formula  space group  theory  lowest zone-center optical phonon frequency (negative if imaginary) [cm-1]
Sr2Fe3O5  Cmmm  PET-OMat-S (machine-learned potential)  -54.23